O₈Ru₃Ti in Immm, dilute B incorporated on the O sublattice
functional: DFT-r2SCAN
enthalpy of solution at saturation: 5.55 eV
volume change: 3.4 Å³ per solute atom

Co₃V in Pm-3m, at a temperature of 300 K
functional: DFT-r2SCAN
size of cubic forces relative to harmonic forces in per cent for classical thermal motion: 14
four-phonon share of heat-carrying phonon scattering in per cent: 21
percentage contribution of tunneling to thermal conductivity: 1

orthorhombic LaGaO3 in Pnma, O vacancy
functional: the study of a defect in HSE06 (with r²SCAN's lattice and size correction)
donor level below the CBM (HSE06): 1.90 eV
HSE06-calculated depth of the deepest anion vacancy defect level, measured from the nearer of the VBM and CBM: 1.92 eV

Co₈CrLaSi₄ in I4/mcm, double counting: fixed, bands: pbesol, kelvin: 600
functional: PBEsol+DMFT at 600 K with a fixed double counting
percentage of magnetic-ion-derived states at the poorer edge of the DMFT gap E_g, reported as 0 if E_g is zero or set by a wide band: 0.00 %

Co₂F₂O₃Se in Pnma
functional: DFT-HSE06
electronic contribution to the dielectric constant: 3.17
index of refraction (n): 1.78
birefringence δ: 0.128
below-gap reflectance: 0.079
high-frequency polarizability α_∞: 9.77 Å³ per formula unit

Fe₃GaGe₂ in P6/mmm
functional: DFT-r2SCAN
a-axis thermal pressure coefficient at 300 K: 4.4 MPa/K
compressive thermal stress along b per unit temperature rise in a fixed cell at 300 K: 4.4 MPa/K
thermal pressure coefficient along the c axis at 300 K: 3.8 MPa/K

Ir₃SiY₂ in R-3m
functional: DFT-r2SCAN
R(450 nm): 54 %
R(550 nm): 58 %
R(633 nm): 56 %
R(650 nm): 56 %

VMoMnGe in F-43m
functional: MACE-MPA-0 (machine-learned potential)
remark: not the ground state
atomic volume: 13.5 Å³/atom

Au₂GeSnSr in P4/nmm
functional: DFT-r2SCAN
lightness in the CIE L*a*b* color space: 73
a* coordinate in CIELAB color space: 0.00
b* value: -3
C*: 3

TaNi₂(001) (I4/mmm) on a PbSe(100) (Fm-3m) substrate
functional: r²SCAN+rVV10
shortest interatomic distance across the interface: 2.37 Å

NaLi3Ta4O12 in Im-3
functional: DFT-r2SCAN
atomic volume: 10.8 Å³/atom

AuGaSTe in Cc
functional: DFT-PBEsol
calculated energy band gap: 1.20 eV

Ca₂Sc₃Se₆ in C2/m
functional: PET-MAD-S 1.6 (machine-learned potential)
heat of formation: -2.09 eV per atom

Sc3PdPt2In3 in P-62m
functional: DFT-r2SCAN
EFG tensor eigenvalue V_zz for Sc: 2.42 ×10²¹ V/m²
η of the EFG at Sc: 0.01
Sc quadrupolar coupling constant C_Q (absolute value): 12.9 MHz
maximum scandium nuclear quadrupole resonance (NQR) frequency: 2.75 MHz
EFG tensor eigenvalue V_zz for Pd: 5.03 ×10²¹ V/m²
η of the EFG at Pd: 0.00

FNa₅Nd₄O₁₆Si₄ in I-4, vacancy on the F sublattice
functional: DD-RSH-CAM
remark: further charges may be stable; 4f levels left out
charge-state transition level (+/0) referenced to the VBM: 6.38 eV
charge-state transition level (+/0) under the CBM: 2.06 eV
charge-state transition level (0/-) referenced to the VBM: 7.18 eV
charge-state transition level (0/-) under the CBM: 1.26 eV

Al₃N₈Sc₅ in Immm
functional: DFT-r2SCAN
wavenumber of the lowest-lying optical phonon at the Brillouin zone centre (negative if imaginary): 19.08 cm⁻¹

Cr₃Mo₂V₄ in P-3m1
functional: DFT-r2SCAN
interband ε_2 averaged over 800–2500 nm: 44

F₆H₈N₂Re in P-3m1
functional: r²SCAN+rVV10
nearest-neighbour N–H distance: 1.02 Å
nearest-neighbour Re–F distance: 1.96 Å

BiIrMg₂ in P4/mmm
functional: DFT-r2SCAN
unscreened Drude plasma frequency ħω_p: 7.40 eV
minimum unscreened ħω_p over polarizations: 5.51 eV
lowest plasmon frequency: 12.66 eV
plasmonic quality factor −ε_1/ε_2 at 633 nm: 0.71
solar absorptance α_s (opaque): 28 %
daylight transmittance of a 10 nm film: 29 %

AuCu₂MgSc₄ in R-3m
functional: DFT-r2SCAN
unscreened Drude plasma frequency ħω_p: 3.77 eV
minimum unscreened ħω_p over polarizations: 3.39 eV
lowest plasmon frequency: 12.68 eV
plasmonic quality factor −ε_1/ε_2 at 633 nm: 0.12
solar absorptance α_s (opaque): 43 %
daylight transmittance of a 10 nm film: 37 %

K3Zn2F7 in I4/mmm, K vacancy, site 4e at 0 0 0.18
functional: r²SCAN with HSE06 band edges
remark: further charges may be stable
charge-state transition level (0/-) referenced to the VBM: 1.50 eV
charge-state transition level (0/-) under the CBM: 5.12 eV

CoIn₂Y in Cmcm
functional: DFT-r2SCAN
Y 4d PDOS at E_F (states/eV/Y atom): 0.79
Co 3d PDOS at E_F (states/eV/Co atom): 0.78
In 5s PDOS at E_F (states/eV/In atom): 0.026
In 5p PDOS at E_F (states/eV/In atom): 0.36

SnTa₃V₄ in P4/mmm, neutral vacancy on the Ta sublattice (site 3 of 3), 32-atom cell, chemical potentials of the pure elements
functional: DFT-r2SCAN
ΔE_f: 3.06 eV

AgAsIn₂Se₂(1 0 0) surface in I-4m2, 8.5 Å thick layer
functional: DFT-PBEsol
work function Φ: 4.69 eV

MgVO(AsO4) in P212121
functional: DFT-r2SCAN
ω_max: 931 cm⁻¹
highest zone-center longitudinal optical phonon frequency: 931 cm⁻¹
average phonon frequency: 407 cm⁻¹
T_D derived from the average phonon frequency: 780 K
max. phononic bandgap width: 56 cm⁻¹
ZPVE: 75.6 meV/atom

Pd₇Ti₂ in C2/m
functional: EAM (force field)
wavenumber of the lowest-lying optical phonon at the Brillouin zone centre (negative if imaginary): 28.83 cm⁻¹

BF₆HRb₂ in Cm
functional: DFT-r2SCAN
hull distance: 30 meV/atom
cohesive energy: 4.42 eV per atom
density: 3.22 g cm⁻³

Cu₂In₂S₅Zn in Cm, vacancy on the Zn sublattice, in the growth environment that most promotes this defect
functional: r²SCAN with HSE06 band edges
remark: further charges may be stable
formation energy at the VBM for charge state -1: 1.05 eV
formation energy at the VBM for charge state -2: 1.96 eV

InMgPdTi in P4mm
functional: DFT-r2SCAN
average Bader volume of Mg: 6.4 Å^3
average Bader volume of Ti: 12.1 Å^3
average Bader volume of Pd: 25.6 Å^3
average Bader volume of In: 28.6 Å^3

BaSr3S4 in Cmmm
functional: r²SCAN+rVV10
Ba root mean square displacement (1D RMSD) at 0 K: 0.038 Å
Sr root mean square displacement (1D RMSD) at 0 K: 0.043 Å
S root mean square displacement (1D RMSD) at 0 K: 0.054 Å

CaIn₂P₂(10-11) surface in P6₃/mmc
functional: r²SCAN+rVV10
remark: may be polar
surface energy: 0.99 J/m2

CNTi₄Zr₄ in C2/m
functional: PET-OMat-S (machine-learned potential)
remark: without LO-TO splitting
highest-frequency Γ mode without LO–TO splitting: 659 cm⁻¹